First-principles data

| Crystal | Symmetry | Functional | Site moments (Mg) [μB] | Site moments (Co) [μB] | Site moments (In) [μB] |
|---|---|---|---|---|---|
| MgCo4In | F-43m | DFT-r2SCAN | -0.10 | 1.93 | -0.03 |